{"compound": "BaSb2S4", "space_group": "Cc", "method": "r²SCAN+rVV10 shifted to the HSE06 gap", "calculated onset above band gap [eV]": 0.12, "onset of direct absorption at 10 per μm [eV]": 2.80, "direct absorption at 589 nm [per μm]": 0.00, "efficiency of an ideal solar cell 0.5 μm thick by direct absorption [%]": 10.7}
{"compound": "CeYCu2O2Te2", "space_group": "P4mm", "method": "r²SCAN shifted to the HSE06 gap", "calculated onset above band gap [eV]": 0.65, "onset of direct absorption at 10 per μm [eV]": 3.89, "direct absorption at 589 nm [per μm]": 0.00, "efficiency of an ideal solar cell 0.5 μm thick by direct absorption [%]": 6.7}
{"compound": "InGaIrO6", "space_group": "P-31c", "method": "r²SCAN shifted to the HSE06 gap", "calculated onset above band gap [eV]": 0.10, "onset of direct absorption at 10 per μm [eV]": 1.86, "direct absorption at 589 nm [per μm]": 22, "efficiency of an ideal solar cell 0.5 μm thick by direct absorption [%]": 27.0}
{"compound": "SnAs4Te7", "space_group": "P-3m1", "method": "r²SCAN+rVV10 shifted to the HSE06 gap", "calculated onset above band gap [eV]": 0.05, "onset of direct absorption at 10 per μm [eV]": 0.69, "direct absorption at 589 nm [per μm]": 140, "efficiency of an ideal solar cell 0.5 μm thick by direct absorption [%]": 10.6}
{"compound": "Bi14MoO24", "space_group": "I4/m", "method": "r²SCAN shifted to the HSE06 gap + SOC", "calculated onset above band gap [eV]": 0.19, "onset of direct absorption at 10 per μm [eV]": 1.00, "direct absorption at 589 nm [per μm]": 4.5, "efficiency of an ideal solar cell 0.5 μm thick by direct absorption [%]": 17.3}
{"compound": "Na3Nd2PmTe6", "space_group": "C2/m", "method": "r²SCAN+rVV10 shifted to the HSE06 gap", "remark": "4f levels left out", "calculated onset above band gap [eV]": 0.97, "onset of direct absorption at 10 per μm [eV]": 2.74, "direct absorption at 589 nm [per μm]": 0.00, "efficiency of an ideal solar cell 0.5 μm thick by direct absorption [%]": 5.5}
{"compound": "Na2ScPuSe4", "space_group": "P2/m", "method": "r²SCAN+rVV10 shifted to the HSE06 gap", "calculated onset above band gap [eV]": 0.27, "onset of direct absorption at 10 per μm [eV]": 2.43, "direct absorption at 589 nm [per μm]": 6.0, "efficiency of an ideal solar cell 0.5 μm thick by direct absorption [%]": 23.5}
{"compound": "SmTmS3", "space_group": "Pnma", "method": "r²SCAN shifted to the HSE06 gap", "remark": "4f levels left out", "calculated onset above band gap [eV]": 0.55, "onset of direct absorption at 10 per μm [eV]": 3.08, "direct absorption at 589 nm [per μm]": 1.0, "efficiency of an ideal solar cell 0.5 μm thick by direct absorption [%]": 13.0}
{"compound": "MnFeO(BO3)", "space_group": "Pnma", "method": "r²SCAN+U shifted to the HSE06 gap", "calculated onset above band gap [eV]": 0.32, "onset of direct absorption at 10 per μm [eV]": 2.27, "direct absorption at 589 nm [per μm]": 4.2, "efficiency of an ideal solar cell 0.5 μm thick by direct absorption [%]": 21.4}
{"compound": "Bi2InS4I", "space_group": "C2/m", "method": "r²SCAN shifted to the HSE06 gap + SOC", "calculated onset above band gap [eV]": 0.05, "onset of direct absorption at 10 per μm [eV]": 2.40, "direct absorption at 589 nm [per μm]": 6.6, "efficiency of an ideal solar cell 0.5 μm thick by direct absorption [%]": 27.4}
{"compound": "Hg4SiS6", "space_group": "Cc", "method": "r²SCAN shifted to the HSE06 gap", "calculated onset above band gap [eV]": 0.08, "onset of direct absorption at 10 per μm [eV]": 2.58, "direct absorption at 589 nm [per μm]": 7.2, "efficiency of an ideal solar cell 0.5 μm thick by direct absorption [%]": 30.6}
{"compound": "TiV2MoO6", "space_group": "R3", "method": "r²SCAN+U shifted to the HSE06 gap", "calculated onset above band gap [eV]": 0.26, "onset of direct absorption at 10 per μm [eV]": 1.86, "direct absorption at 589 nm [per μm]": 23, "efficiency of an ideal solar cell 0.5 μm thick by direct absorption [%]": 21.4}
{"compound": "AgPSe2", "space_group": "P212121", "method": "r²SCAN+rVV10 shifted to the HSE06 gap", "calculated onset above band gap [eV]": 0.35, "onset of direct absorption at 10 per μm [eV]": 2.49, "direct absorption at 589 nm [per μm]": 0.00, "efficiency of an ideal solar cell 0.5 μm thick by direct absorption [%]": 14.1}
{"compound": "Rb5CuO2Te", "space_group": "P4/mmm", "method": "r²SCAN+rVV10 shifted to the HSE06 gap", "calculated onset above band gap [eV]": 0.53, "onset of direct absorption at 10 per μm [eV]": 3.88, "direct absorption at 589 nm [per μm]": 0.00, "efficiency of an ideal solar cell 0.5 μm thick by direct absorption [%]": 4.4}
{"compound": "Rb3NaCe2Se6", "space_group": "C2/m", "method": "r²SCAN+rVV10 shifted to the HSE06 gap", "calculated onset above band gap [eV]": 0.12, "onset of direct absorption at 10 per μm [eV]": 2.24, "direct absorption at 589 nm [per μm]": 0.12, "efficiency of an ideal solar cell 0.5 μm thick by direct absorption [%]": 18.5}
{"compound": "V4O3F9", "space_group": "P1", "method": "r²SCAN+U shifted to the HSE06 gap", "calculated onset above band gap [eV]": 0.27, "onset of direct absorption at 10 per μm [eV]": 2.81, "direct absorption at 589 nm [per μm]": 0.00, "efficiency of an ideal solar cell 0.5 μm thick by direct absorption [%]": 10.8}
{"compound": "Tl2PbMgO6", "space_group": "R3", "method": "r²SCAN shifted to the HSE06 gap", "calculated onset above band gap [eV]": 0.45, "onset of direct absorption at 10 per μm [eV]": 2.49, "direct absorption at 589 nm [per μm]": 5.4, "efficiency of an ideal solar cell 0.5 μm thick by direct absorption [%]": 21.9}
{"compound": "MnV3(PO4)4", "space_group": "Pm", "method": "r²SCAN+U shifted to the HSE06 gap", "calculated onset above band gap [eV]": 0.15, "onset of direct absorption at 10 per μm [eV]": 1.11, "direct absorption at 589 nm [per μm]": 2.8, "efficiency of an ideal solar cell 0.5 μm thick by direct absorption [%]": 25.9}
{"compound": "K3PmEr2Te6", "space_group": "C2/m", "method": "r²SCAN+rVV10 shifted to the HSE06 gap", "remark": "4f levels left out", "calculated onset above band gap [eV]": 0.95, "onset of direct absorption at 10 per μm [eV]": 2.95, "direct absorption at 589 nm [per μm]": 0.00, "efficiency of an ideal solar cell 0.5 μm thick by direct absorption [%]": 4.1}
{"compound": "CsRb4CuP2", "space_group": "P6_3/mmc", "method": "r²SCAN+rVV10 shifted to the HSE06 gap", "calculated onset above band gap [eV]": 0.66, "onset of direct absorption at 10 per μm [eV]": 2.03, "direct absorption at 589 nm [per μm]": 15, "efficiency of an ideal solar cell 0.5 μm thick by direct absorption [%]": 16.3}
{"compound": "Li2Ni3AsO8", "space_group": "R-3", "method": "r²SCAN+U shifted to the HSE06 gap", "calculated onset above band gap [eV]": 0.26, "onset of direct absorption at 10 per μm [eV]": 2.67, "direct absorption at 589 nm [per μm]": 0.00, "efficiency of an ideal solar cell 0.5 μm thick by direct absorption [%]": 9.4}
{"compound": "SrMn2AsP", "space_group": "I4mm", "method": "r²SCAN shifted to the HSE06 gap", "calculated onset above band gap [eV]": 0.22, "onset of direct absorption at 10 per μm [eV]": 1.65, "direct absorption at 589 nm [per μm]": 19, "efficiency of an ideal solar cell 0.5 μm thick by direct absorption [%]": 25.5}
{"compound": "Rb3Bi2ScS6", "space_group": "C2/m", "method": "r²SCAN shifted to the HSE06 gap + SOC", "calculated onset above band gap [eV]": 0.29, "onset of direct absorption at 10 per μm [eV]": 2.44, "direct absorption at 589 nm [per μm]": 0.14, "efficiency of an ideal solar cell 0.5 μm thick by direct absorption [%]": 15.4}
{"compound": "Rb2PuI2Br4", "space_group": "C2/m", "method": "r²SCAN+rVV10 shifted to the HSE06 gap", "calculated onset above band gap [eV]": 0.08, "onset of direct absorption at 10 per μm [eV]": 2.79, "direct absorption at 589 nm [per μm]": 2.7, "efficiency of an ideal solar cell 0.5 μm thick by direct absorption [%]": 21.4}